{"formula": "Ti3V5O16", "sg": "Cm", "xc": "r²SCAN+U", "unit cell volume [Å³]": 525.6, "number of atoms in the cell": 48, "volume per atom [Å³]": 10.95}